Calculated properties

Crystal & Space group & Case & Theory & Molecular NH3 adsorption energy (DFT, r2SCAN) [eV] \\
\hline
Mo7Se8 & P-1 & (100) surface & DFT-r2SCAN & -1.28 \\
Ba2Zn6Ge3 & P-62m & (10-10) slab & DFT-r2SCAN & -0.77 \\
Sc4Sb3Se & Cmmm & (010) slab & DFT-r2SCAN & -1.08 \\